Simulation summary

When Zr3Ta6BC2 [No. 12] is calculated with HSE12s, the DOS within ~0.4 eV of EF is 0.424 states/eV per atom and the mixing enthalpy with respect to Cmmm ZrTa2C and Cmmm ZrTa2B is -12.23 meV/atom. When YLuNi2In4 [No. 38] is calculated with BLYP, the DOS within ~0.4 eV of EF is 0.514 states/eV per atom. We ran LDA on cubic perovskite BaMoO3 [Pm-3m] and found that its DOS within ~0.4 eV of EF is 0.373 states/eV per atom. We ran r2SCAN on Hf3ZrPd6Ag2 [No. 107] and found that its DOS within ~0.4 eV of EF is 0.388 states/eV per atom, its maximum zone-centre vibrational frequency of the computational cell is 194.8 cm-1 and its mixing enthalpy with respect to P4mm Hf2Pd3Ag and P4mm Zr2Pd3Ag is -0.259 meV/atom. We ran PBEsol on a Pd-for-Ni substitution in Hf3Fe2Ni [No. 123] (1 out of 4) and found that its DOS within ~0.4 eV of EF is 0.796 states/eV per atom. When TiMoGe4 [No. 22] is calculated with vdW-DF3-opt1, the DOS within ~0.4 eV of EF is 0.485 states/eV per atom. When a neutral vacant Pd site (site 3 of 5) in BaCaPd10 [No. 47] (24-site supercell) is calculated with v2-sregTM, the DOS within ~0.4 eV of EF is 0.877 states/eV per atom. We ran HSE06 on a Ba-for-La substitution (next to 4 Ga and 10 La) in La8FeGa2 [No. 2] (1 out of 24) and found that its DOS within ~0.4 eV of EF is 0.723 states/eV per atom. When ZrTiGe [No. 129] is calculated with r2SCAN, the DOS within ~0.4 eV of EF is 0.771 states/eV per atom and the maximum zone-centre vibrational frequency of the computational cell is 328.7 cm-1. When an O-for-N substitution (site 1 of 3) in ZrNb3CN3 [No. 156] (1 out of 12) is calculated with r2SCAN, the DOS within ~0.4 eV of EF is 0.357 states/eV per atom. We ran HSE06 on Co4Pd3 [P3m1] and found that its DOS within ~0.4 eV of EF is 0.430 states/eV per atom, its spin polarization around the Fermi energy is -46.16 % and its largest local magnetic moment (spin contribution) is 2.374 Bohr magnetons. When Pd substituting for Cu in MgYCu2 [Fm-3m] (12.5% Pd) is calculated with PBEsol, the DOS within ~0.4 eV of EF is 0.626 states/eV per atom. We ran PBEsol on NiPdSi4 [No. 123] (remark: doubtful) and found that its DOS within ~0.4 eV of EF is 0.308 states/eV per atom. When Hf4TaSSe9 [No. 1] is calculated with r2SCAN+D3(BJ), the DOS within ~0.4 eV of EF is 0.252 states/eV per atom. When Y3RhIn3Ge2 [No. 189] is calculated with HSE06, the DOS within ~0.4 eV of EF is 0.263 states/eV per atom. We ran r2SCAN+SOC on a Pb-for-In substitution (next to 3 Pd, 2 Pt and 6 Ti) in Ti2PtPdIn2 [No. 187] (1 out of 12) and found that its DOS within ~0.4 eV of EF is 0.709 states/eV per atom. We ran PBEsol on TiNiAl4 [No. 24] and found that its DOS within ~0.4 eV of EF is 0.536 states/eV per atom and its energy per atom referenced to the F222 atomic arrangement is -57.19 meV/atom. When Ta substituting for Nb in NbW2Mo [Fm-3m] (6.25% Ta) is calculated with MS-B86bl, the DOS within ~0.4 eV of EF is 0.518 states/eV per atom. We ran PBEsol on Sr2RuNiSi2 [No. 115] and found that its DOS within ~0.4 eV of EF is 0.544 states/eV per atom, its G_VRH is 30.53 GPa, its E_Hill is 72.15 GPa, its C11 is 123.9 GPa, its C12 is 35.71 GPa and its C13 is 20.61 GPa. When CoNi2Pt3Al6 [No. 6] (in the CoNi2Cu3Al6 lattice) is calculated with r2SCAN, the DOS within ~0.4 eV of EF is 0.336 states/eV per atom, the spin polarization around the Fermi energy is -8.11 % and the largest local magnetic moment (spin contribution) is 1.096 Bohr magnetons. We ran LDA on TiNb2AlC2 [P63/mmc] (+3.38% shear strain between [1-100] and [0001]) and found that its DOS within ~0.4 eV of EF is 0.309 states/eV per atom. We ran vdW-DF3-opt1 on a Ga-for-Au substitution in TiAu4 [No. 12] (1 out of 24) and found that its DOS within ~0.4 eV of EF is 0.762 states/eV per atom. We ran HSE06 on Rh6ZnGaSn4 [No. 191] and found that its DOS within ~0.4 eV of EF is 0.438 states/eV per atom, its G_VRH is 63.91 GPa, its E_Hill is 167.5 GPa, its C11 is 209.0 GPa, its C12 is 104.4 GPa and its C13 is 104.3 GPa. When Mg6Si2N [No. 225] is calculated with HSE06, the DOS within ~0.4 eV of EF is 0.311 states/eV per atom.